DFT results

HSE06 hybrid DFT predicts that P_C-Cᵢ in 4H-SiC in P6₃mc has a (2+/+) charge transition level above the VBM of 1.17 eV and a (2+/+) charge transition level below the CBM of 1.97 eV. DD-RSH-CAM predicts that Va_P in monoclinic As1 Ge2 P3 Zn2 in C2 (site 2b, x/a = 0, y/b = 0.76, z/c = 0.5) has a (+/0) charge transition level above the VBM of 0.47 eV, a (+/0) charge transition level below the CBM of 1.32 eV, a (0/-) charge transition level above the VBM of 0.69 eV and a (0/-) charge transition level below the CBM of 1.10 eV. HSE06 hybrid DFT predicts that Hᵢ in monoclinic Ca3 Ge2 P4 in P2₁/c has a (+/-) charge transition level above the VBM of 1.17 eV and a (+/-) charge transition level below the CBM of 0.20 eV. r2SCAN meta-GGA predicts that Mg_La in La₂Hf₂O₇ glass (site average) (remark: the same calculation in HSE06 failed its lab check; a learned potential made the glass) has a (0/-) charge transition level above the VBM of 0.22 eV. r2SCAN with HSE06 band edges predicts that Ge_Zr in ordered Hf₀.₅Zr₀.₅O₂ in Cmmm has a (+/0) charge transition level above the VBM of 0.73 eV, a (+/0) charge transition level below the CBM of 4.57 eV, a (0/2-) charge transition level above the VBM of 3.90 eV and a (0/2-) charge transition level below the CBM of 1.40 eV. HSE06 hybrid DFT predicts that N_S-Nb_W in 2H-WS₂ has a (0/-) charge transition level above the VBM of 0.25 eV, a (0/-) charge transition level below the CBM of 1.26 eV, a (-/2-) charge transition level above the VBM of 0.79 eV and a (-/2-) charge transition level below the CBM of 0.72 eV. HSE06 hybrid DFT predicts that Va_Se in tetragonal Cu1 O1 Se1 Y1 in P4/nmm (remark: further charges may be stable) has a (2+/0) charge transition level above the VBM of 0.50 eV, a (2+/0) charge transition level below the CBM of 1.93 eV, a (0/-) charge transition level above the VBM of 2.09 eV, a (0/-) charge transition level below the CBM of 0.34 eV, a (-/2-) charge transition level above the VBM of 2.20 eV and a (-/2-) charge transition level below the CBM of 0.23 eV. r2SCAN with HSE06 band edges predicts that P on C's site in rhombohedral B4C in R-3m (site 3a at 0 0 0) has a (+/0) charge transition level above the VBM of 1.54 eV and a (+/0) charge transition level below the CBM of 0.99 eV. HSE06 hybrid DFT predicts that C_P-Zn_In in cubic InP in F4̄3m (remark: C_P–Zn_In(+2) can rearrange into a lower defect; the host may rearrange around C_P–Zn_In(+2)) has a (2+/-) charge transition level above the VBM of 0.13 eV and a (2+/-) charge transition level below the CBM of 1.22 eV. r2SCAN with HSE06 band edges gives Sn on Sr's site in SrSnTeO6 in P312 (remark: further charges may be stable) a (2+/0) charge transition level above the VBM of 2.17 eV and a (2+/0) charge transition level below the CBM of 2.42 eV. r2SCAN meta-GGA gives Sb on Ta's site in amorphous Ta2O5 (mean over sites) (remark: the same calculation in HSE06 failed its lab check; a learned potential made the glass) a (+/0) charge transition level above the VBM of 0.18 eV, a (0/-) charge transition level above the VBM of 2.95 eV, a (-/2-) charge transition level above the VBM of 1.81 eV and a (0/2-) charge transition level above the VBM of 2.38 eV. HSE06 hybrid DFT predicts that Ti_Al in 4H-AlN (Wyckoff position 2a (0, 0, 0)) has a (+/0) charge transition level above the VBM of 3.64 eV, a (+/0) charge transition level below the CBM of 1.66 eV, a (0/-) charge transition level above the VBM of 5.11 eV and a (0/-) charge transition level below the CBM of 0.19 eV. DD-RSH-CAM predicts that Va_O in tetragonal O6 Pb2 Ti1 Zr1 in P4mm (4d site at (0.26, 0.26, 0.35)) (remark: further charges may be stable) has a (2+/+) charge transition level above the VBM of 3.14 eV, a (2+/+) charge transition level below the CBM of 0.75 eV and a (+/0) charge transition level above the VBM of 3.80 eV. r2SCAN with HSE06 band edges gives Al on Hf's site in LaCuHf2N4 in Cmcm a (0/-) charge transition level above the VBM of 0.00 eV and a (0/-) charge transition level below the CBM of 1.00 eV. r2SCAN with HSE06 band edges predicts that a Sn-for-Dy substitution in bixbyite Dy$_2$O$_3$ (site 8a at 0 0 0) (remark: 4f levels left out) has a (+/-) charge transition level above the VBM of 3.94 eV and a (+/-) charge transition level below the CBM of 1.54 eV. HSE06 hybrid DFT predicts that Va_S in monoclinic S2 Si1 in P2₁/c (crystallographic site 4e, x/a = 0.25, y/b = 0.14, z/c = 0.49) has a (2+/0) charge transition level above the VBM of 0.84 eV, a (2+/0) charge transition level below the CBM of 3.24 eV, a (0/-) charge transition level above the VBM of 3.70 eV and a (0/-) charge transition level below the CBM of 0.38 eV. r2SCAN with HSE06 band edges gives Osᵢ in hexagonal H13 Li1 Mg4 Os2 in P6₃/mmc (remark: further charges may be stable) a (4+/3+) charge transition level above the VBM of 0.88 eV, a (4+/3+) charge transition level below the CBM of 3.71 eV, a (3+/2+) charge transition level above the VBM of 1.04 eV, a (3+/2+) charge transition level below the CBM of 3.55 eV, a (2+/0) charge transition level above the VBM of 2.49 eV and a (2+/0) charge transition level below the CBM of 2.10 eV. HSE06 hybrid DFT predicts that Mg_In in monoclinic Ba1 In2 O4 in P2₁/c (crystallographic site 4e, x/a = 0.08, y/b = 0.24, z/c = 0.19) (remark: further charges may be stable) has a (2+/+) charge transition level above the VBM of 0.44 eV, a (2+/+) charge transition level below the CBM of 2.33 eV, a (+/-) charge transition level above the VBM of 0.82 eV and a (+/-) charge transition level below the CBM of 1.96 eV. r2SCAN with HSE06 band edges predicts that F_Se in monoclinic Cd1 Cu2 S3 Se1 Si1 in Cm has a (+/-) charge transition level above the VBM of 1.88 eV and a (+/-) charge transition level below the CBM of 0.21 eV. HSE06 hybrid DFT predicts that Hᵢ in monoclinic Al1 Li1 O6 Si2 in C2/c has a (+/-) charge transition level above the VBM of 4.91 eV and a (+/-) charge transition level below the CBM of 2.63 eV. r2SCAN with HSE06 band edges gives Si vacancy in SrSiO3 in P-1 (site 2i at 0.38 0.66 0.71) (remark: further charges may be stable) a (2+/+) charge transition level above the VBM of 0.71 eV, a (2+/+) charge transition level below the CBM of 5.48 eV, a (+/0) charge transition level above the VBM of 1.63 eV, a (+/0) charge transition level below the CBM of 4.56 eV, a (0/-) charge transition level above the VBM of 1.72 eV and a (0/-) charge transition level below the CBM of 4.47 eV. r2SCAN with HSE06 band edges gives Oᵢ in monoclinic AlNbO₄ in C2/m a (+/0) charge transition level above the VBM of 1.13 eV, a (+/0) charge transition level below the CBM of 3.54 eV, a (0/-) charge transition level above the VBM of 2.37 eV, a (0/-) charge transition level below the CBM of 2.30 eV, a (-/2-) charge transition level above the VBM of 2.50 eV and a (-/2-) charge transition level below the CBM of 2.18 eV. HSE06 hybrid DFT gives F_O in orthorhombic C₂H₆O₂ in P2₁2₁2₁ (Wyckoff position 4a (0.23, 0.51, 0.65)) a (+/-) charge transition level above the VBM of 3.28 eV and a (+/-) charge transition level below the CBM of 4.15 eV. r2SCAN with HSE06 band edges predicts that Li on Sr's site in Sr3SbBO3 in P63/mmc (site 4f at 1/3 2/3 0.61) (remark: further charges may be stable) has a (0/-) charge transition level above the VBM of 1.03 eV and a (0/-) charge transition level below the CBM of 1.90 eV.